Task: estimate the r²SCAN result for La$_{2}$Rh$_{2}$Sn (space group No. 15).
Answer: stiffness coefficient c$_{11}$ 124 GPa, stiffness coefficient c$_{12}$ 80.1 GPa, stiffness coefficient c$_{13}$ 70.4 GPa, stiffness coefficient c$_{22}$ 115 GPa, stiffness coefficient c$_{23}$ 82.3 GPa and stiffness coefficient c$_{33}$ 122 GPa

Task: estimate the r²SCAN with HSE06 band edges result for a Mg-for-Y substitution in Y$_{2}$(CN$_{2}$)$_{3}$ (space group No. 167) (in equilibrium with the phases into which the crystal would decompose) (remark: further charges may be stable).
Answer: energy of formation for net charge 0 with the electron chemical potential at the VBM 2.80 eV and energy of formation for net charge -1 with the electron chemical potential at the VBM 4.06 eV

Task: estimate the r²SCAN with HSE06 band edges result for antisite Ga on the Sr sublattice in SrGa$_{2}$O$_{4}$ (space group No. 14) (site 4e at 0.46 0.74 0.15).
Answer: unpaired-electron count n$_{unp}$ at a net charge of +1 0.00, unpaired-electron count n$_{unp}$ at a net charge of 0 1 and unpaired-electron count n$_{unp}$ at a net charge of -1 0.00

Task: estimate the HSE result for YScC (space group No. 10) (+0.8% uniaxial strain along [010]).
Answer: calculated VBM–CBM gap 0.00 eV

Measurements on WO3 (P21/c) find an electronic permittivity of 5 (300 K).
Task: estimate the r²SCAN result for WO3 (space group P212121).
Answer: position of the strongest Raman peak 60 1/cm, percent of the area under the Raman spectrum due to the strongest band 19, scattering efficiency of the strongest Raman line 4700 ×10⁻⁹ per cm per sr, Raman efficiency (total) 24000 ×10⁻⁹ per cm per sr and average electronic contribution to the dielectric constant 5.35

Q: What does r²SCAN give for MgZn$_{2}$BeO$_{4}$ (space group No. 121)?
A: The stiffness coefficient c$_{11}$ is 212 GPa, the stiffness coefficient c$_{12}$ is 131 GPa, the stiffness coefficient c$_{13}$ is 138 GPa, the stiffness coefficient c$_{33}$ is 191 GPa, the stiffness coefficient c$_{44}$ is 96.3 GPa and the stiffness coefficient c$_{66}$ is 83.5 GPa.

Task: estimate the GGA-PBEsol result for Sr$_{2}$AgAl (space group No. 11).
Answer: volume per atom 31.6 Å3/atom

Q: What does r²SCAN with spin–orbit coupling give for Co2Pd8Pt (space group C2/m)?
A: The magnetization due to electron spin is 0.52 T.

Q: What does r²SCAN give for ScOF (space group Fddd)?
A: The E$_{hull}$ is 35 meV/atom, the energy of cohesion is 6.62 eV per atom and the mass density is 3.81 g/cm^3.

Q: What does r²SCAN give for Sr$_{3}$PdPt$_{8}$ (space group No. 166)?
A: The Sr 4d partial density of states at the Fermi level per eV per Sr atom is 0.12, the Pd 4d partial density of states at the Fermi level per eV per Pd atom is 0.36 and the Pt 5d partial density of states at the Fermi level per eV per Pt atom is 0.69.

Q: What does r²SCAN+rVV10 give for Ba$_{8}$Pd$_{3}$Au (space group No. 166)?
A: The B$_{0}$ is 14 GPa.

Task: estimate the r²SCAN+rVV10 result for C9H20LiN3O2S (space group P-1).
Answer: bulk-to-shear modulus ratio 2.22, longitudinal sound velocity 3.56 km/s, S-wave velocity V$_{S}$ 1.89 km/s, average sound velocity 2.11 km/s, Debye temperature θ$_{D}$ 303 K and κ$_{L}$,min 0.95 W/m-K